Ni₂AuInSb in P3m1 / r²SCAN+rVV10 / unit cell volume: 83.75 Å³ / number of formula units Z: 1
BaSr₃Zr₄O₁₂ in P4̄2m / DFT (r2SCAN) / volume of the conventional unit cell: 284.0 Å³ / number of formula units Z: 1 / volume per atom: 14.20 Å³
TlBiSeBr₂ in P2₁/m / rev-vdW-DF2 / cell volume (10 atoms): 337.3 Å³
CeMg in Pm3̄m / PW91 / unit-cell volume: 55.60 Å³ / number of atoms in the cell: 2
BaScIn₂O₆ in R3̄ / OFR2 / unit-cell volume (hexagonal axes, 30 atoms): 458.1 Å³
Ti₆WO₁₂ in R3̄ / DFT (r2SCAN) / unit cell volume (hexagonal axes, 57 atoms): 587.7 Å³
HfZrTiSe₆ in P312 / optB88-vdW / cell volume (9 atoms): 221.8 Å³
MnRh₁₄Cu in P4/mmm / DFT (r2SCAN) / unit cell volume: 218.1 Å³ / number of formula units Z: 1 / volume per atom: 13.63 Å³
Zn₃Cd₃SSe₅ in P3m1 / PET-OMat-S (machine-learned potential) / cell volume V: 313.1 Å³ / number of formula units Z: 1
simple cubic As / DFT (PBEsol) / volume of the conventional unit cell (1 atom): 19.54 Å³
In2Al2P3As in Cmm2 / DFT (r2SCAN) / unit cell volume: 377.1 Å³ / number of formula units Z: 2 / volume per atom: 23.57 Å³
YAl₃O₆ in R3̄ / HSE12s / volume of the unit cell (hexagonal axes): 307.8 Å³ / number of atoms in the cell: 30 / volume per atom: 10.26 Å³
Sn₅S₂Se₃ in I4/mmm / hybrid DFT (HSE06) / unit cell volume: 525.3 Å³ / number of formula units Z: 2
RbKNaAuF₆ in F4̄3m / DFT (PBEsol) / unit cell volume (40 atoms): 653.5 Å³ / volume per atom: 16.34 Å³
Lu₂Sc₂SiBiTe₂ in R3̄m / DFT (r2SCAN) / volume of the unit cell (hexagonal axes, 24 atoms): 623.5 Å³ / volume per atom: 25.98 Å³
PbTa2O6 in C2/m / LDA+U / volume of the conventional unit cell: 257.9 Å³ / number of atoms in the cell: 18
Ag2RbPS4 in I-42m / r²SCAN+SOC / unit cell volume (16 atoms): 373.2 Å³
Tl2Ag2USe4 in C2/m / r²SCAN+rVV10 / cell volume V: 473.8 Å³ / number of formula units Z: 2
SiO2 in Fd-3m / DFT (PBEsol) / volume of the unit cell: 411.3 Å³ / number of atoms in the cell: 24 / volume per atom: 17.14 Å³
BaZrN₂ in P4/nmm / hybrid DFT (HSE06) / unit-cell volume (8 atoms): 144.7 Å³
fcc Ir in Fm-3m / revTPSS / unit cell volume (4 atoms): 56.29 Å³ / volume per atom: 14.07 Å³
MnZrO3 in R-3 / rigid-ion Morse (force field) / unit cell volume (hexagonal axes): 380.7 Å³ / number of atoms in the cell: 30
Sb₂Al₂NAs₃ in P4̄m2 / DFT (PBEsol) / unit cell volume: 187.8 Å³ / number of atoms in the cell: 8
Mn2P in P4/nmm / DFT (r2SCAN) (remark: not the ground state; doubtful) / cell volume: 74.09 Å³ / number of atoms in the cell: 6
TiMoRu₂ in P4/mmm / MACE-MPA-0 (machine-learned potential) / unit cell volume: 58.10 Å³ / number of atoms in the cell: 4
Ac3Si3F2 in Cmcm / r²SCAN+rVV10 / unit cell volume (Z = 4): 733.1 Å³ / volume per atom: 22.91 Å³
Ba2MnSi3 in Fmmm / DFT (r2SCAN) / unit-cell volume (48 atoms): 1279 Å³ / volume per atom: 26.65 Å³
MnN in C2/m / DFT (r2SCAN) / cell volume V: 84.32 Å³ / number of atoms in the cell: 8 / volume per atom: 10.54 Å³
CoSi₂ in I4/mcm / DFT (PBEsol) / unit-cell volume: 141.9 Å³ / number of atoms in the cell: 12
La₅Fe₂ in C2/c / DFT (r2SCAN) / conventional cell volume: 828.8 Å³ / number of formula units Z: 4
Ti₄AuZn₃ in Im3̄m / DFT (PBE) / cell volume (16 atoms): 258.2 Å³
MoMnP in P-62m / DFT (r2SCAN) / unit-cell volume: 114.9 Å³ / number of formula units Z: 3